Q: What does PET-MAD-S 1.6 (machine-learned potential) give for K2HgSe in Fm-3m?
A: The volume per atom is 31.1 A^3/atom.

Q: What does DFT (r2SCAN) give for Sc$_{3}$RhPdGa$_{3}$Ge in P$\bar{6}$?
A: The closest Pd–Ga contact distance is 2.57 Å, the closest Rh–Ga contact distance is 2.57 Å, the closest Ga–Ge contact distance is 2.68 Å and the closest Sc–Rh contact distance is 2.81 Å.

Task: estimate the DFT (r2SCAN) result for RhIr$_{2}$Te$_{6}$ in C2/m.
Answer: elastic tensor component C$_{46}$ 3.2 GPa

Task: estimate the DFT (r2SCAN) result for BaPt$_{4}$Ge$_{4}$ in I4/m.
Answer: imaginary part of the interband dielectric function at 0.5 eV 31, imaginary part of the interband dielectric function at 0.75 eV 26, imaginary part of the interband dielectric function at 1 eV 20, imaginary part of the interband dielectric function at 1.25 eV 15, imaginary part of the interband dielectric function at 1.5 eV 16 and imaginary part of the interband dielectric function at 2 eV 18

Task: estimate the DFT (r2SCAN) result for ZrRh6In5 in Cmmm.
Answer: colour parameter L* 76, a* -1, CIE b* -1 and CIE 1976 a,b chroma 1

Task: estimate the r2SCAN+U result for CoTiTeO$_{6}$ in P$\bar{3}$1c.
Answer: O quadrupolar coupling constant C$_{Q}$ (absolute value) 6.00 MHz and O NQR frequency ν$_{NQR}$ (highest line) 1.68 MHz

Task: estimate the DFT (r2SCAN) result for Mg$_{2}$CuGa$_{8}$ in P4/mmm.
Answer: zz component of the Mg electric-field-gradient tensor in its principal axis system 0.27 ×10²¹ V/m², EFG asymmetry parameter η at the Mg site 0.00, Mg quadrupolar coupling constant C$_{Q}$ (absolute value) 1.30 MHz, Mg NQR frequency ν$_{NQR}$ (highest line) 0.390 MHz, zz component of the Cu electric-field-gradient tensor in its principal axis system 0.55 ×10²¹ V/m² and EFG asymmetry parameter η at the Cu site 0.00

Task: estimate the hybrid DFT (HSE06) result for the point defect O$_{\mathrm{i}}$ in Sr$_{2}$(NO$_{3}$)(OH)$_{3}$ in P$\bar{6}$2m.
Answer: (+1/0) donor level above the valence band 1.00 eV, donor ionization energy (+1/0) 3.75 eV, (0/-2) transition level above the valence band 3.56 eV and (0/-2) transition level below the conduction band 1.18 eV

Q: What does hybrid DFT (HSE06) give for double perovskite Sm$_{2}$CoMnO$_{6}$ (remark: 4f moments left out)?
A: The maximum absolute local magnetic moment on Mn (atomic-sphere integration) is 2.74 μ_B and the maximum absolute local magnetic moment on Co (atomic-sphere integration) is 2.56 μ_B.

Task: estimate the hybrid DFT (HSE06) result for AgCu$_{2}$PS$_{4}$ in Pmn2$_{1}$ (-0.8% (001) biaxial strain).
Answer: calculated energy gap 2.43 eV

Task: estimate the r2SCAN+U result for LaCu$_{3}$Co$_{4}$O$_{12}$ in Im$\bar{3}$.
Answer: ω$_{max}$ 688 cm-1, frequency of the uppermost LO branch as q → 0 688 cm-1, average phonon frequency ⟨ω⟩ 414 cm-1, Debye temp. (from avg. phonon frequency) 795 K, width of the largest phonon bandgap 72 cm-1 and zero-point energy 77.0 meV atom⁻¹

Q: What does optB88-vdW give for In$_{2}$Al$_{2}$AsBi$_{3}$ in P3m1?
A: The calculated energy gap is 0.00 eV.